According to rev-vdW-DF2, tetragonal BaTiO3 in P4mm has a cell volume V of 66.18 Å³ and a number of atoms in the cell of 5.